DFT results

| formula | symmetry | theory | unit cell volume [Å³] | number of atoms in the cell |
|---|---|---|---|---|
| ordered BiSbSe1.5Te1.5 | Cm | LDA | 581.4 | 20 |